Calculated properties

Formula	Space group	Functional	Result
K2TeCl4Br2	I4/mmm	optB88-vdW	unit-cell volume (18 atoms) 550.1 Å³; volume per atom 30.56 Å³
dhcp Al	P63/mmc	DFT (r2SCAN)	unit-cell volume (4 atoms) 63.62 Å³
B1 Br1 Cd2 Cl1 O3 Rb1	#146	HISS	unit-cell volume (hexagonal axes) 711.0 Å³; number of atoms in the cell 27
K1 La1 O6 Ti2	#8	DFT-PBE	unit-cell volume 246.2 Å³; number of atoms in the cell 20; volume per atom 12.31 Å³
GeSiS4	I-4	DFT-PBEsol	unit-cell volume 270.3 Å³; number of atoms in the cell 12
Ge1 V1 W1	#107	hybrid DFT (HSE06)	unit-cell volume (6 atoms) 85.88 Å³
Cl1 In7 Li1 O32 V7	#1	r2SCANh	unit-cell volume (Z = 1) 640.8 Å³
PtS	P42/mmc	hybrid DFT (HSE06)	unit-cell volume 74.52 Å³; number of atoms in the cell 4; volume per atom 18.63 Å³
Ge1 Hg1 Li2 Se4	#7	DFT (r2SCAN)	unit-cell volume (Z = 2) 401.6 Å³
CaAl2Si2O8	P-3c1	DFT (r2SCAN)	unit-cell volume (Z = 2) 333.1 Å³
Cu2 Ga2 Mg1 Sc1	#164	DFT (r2SCAN)	unit-cell volume (Z = 1) 95.88 Å³; volume per atom 15.98 Å³
Al3 As1 Sb2	#44	DFT-PBEsol	unit-cell volume 324.6 Å³; number of atoms in the cell 12; volume per atom 27.05 Å³
Cd1 Hg1 N8 Ti9 Zn2	#160	DFT (r2SCAN)	unit-cell volume (hexagonal axes) 722.0 Å³; number of formula units Z 3; volume per atom 11.46 Å³
Ca1 In2 Sn2	#65	DFT-PBE	unit-cell volume (Z = 4) 544.2 Å³
Pt1 Rh1 Ru4	#187	DFT (r2SCAN)	unit-cell volume 83.14 Å³; number of formula units Z 1
La4GeTe3	Cmmm	r2SCAN+rVV10	unit-cell volume (Z = 2) 530.6 Å³
Al2 As2 Mg1 Te1	#36	DFT (r2SCAN)	unit-cell volume 626.2 Å³; number of formula units Z 4; volume per atom 26.09 Å³
C4 Si1 Ta2 V1	#156	MACE-MPA-0 (machine-learned potential)	unit-cell volume (8 atoms) 100.2 Å³
Ba2Zn	I4/mmm	DFT (LDA)	unit-cell volume 226.8 Å³; number of formula units Z 2
Ge1 O8 Zr3	#121	DFT (r2SCAN)	unit-cell volume (24 atoms) 263.9 Å³
zinc-blende AlP	F-43m	PET-MAD-S 1.6+D3(BJ) (machine-learned potential)	unit-cell volume (8 atoms) 161.9 Å³; volume per atom 20.24 Å³
B2 Co5 Gd2	#166	DFT (r2SCAN)	unit-cell volume (hexagonal axes) 675.0 Å³; number of formula units Z 6
As1 Ga2 Sb1	#8	DFT (r2SCAN)	unit-cell volume 411.6 Å³; number of formula units Z 4
Bi1 S3 Sb1	#160	PBE+D3	unit-cell volume (hexagonal axes) 378.3 Å³; number of atoms in the cell 15